1. V₂Al (space group No. 63): DFT-r2SCAN unit cell volume 166.0 Å³, number of formula units Z 4
2. ordered Ge₀.₅Si₀.₅O₂ (space group No. 109): CHGNet 0.3.0 (machine-learned potential) conventional cell volume (24 atoms) 212.5 Å³